Computed values

crystal & space group & functional & exfoliation energy [meV/Å²] \\
\hline
PdTeSe & P3m1 & r2SCAN+rVV10 & 40.5 \\
Sb$_2$Te$_2$Se & P-3m1 & r2SCAN+D4 & 15.1 \\
ThCBr & C2/m & r2SCAN+rVV10 & 15.0 \\
ThOI$_2$ & R3m & r2SCAN+rVV10 & 15.5 \\
NiBr$_2$ & R-3m & r2SCAN+rVV10 & 14.8 \\
ordered ScOI$_{0.5}$Cl$_{0.5}$ & Pmm2 & r2SCAN+D4 & 11.2 \\
AlAsO$_3$ & R-3 & r2SCAN+rVV10 & 15.6 \\
AcTe$_2$S & Cmcm & optB86b-vdW & 26.3 \\
GdBrCl2 & Cmcm & r2SCAN+rVV10 & 15.9 \\
PoSe$_2$ & P-3m1 & vdW-DF-cx & 22.6 \\
SrGe$_2$Br$_6$ & R3 & vdW-DF-cx & 19.1 \\
BiInTe3 & P3m1 & r2SCAN+rVV10 & 18.3 \\
Si$_2$O$_3$ClF & P3 & optB86b-vdW & 9.0 \\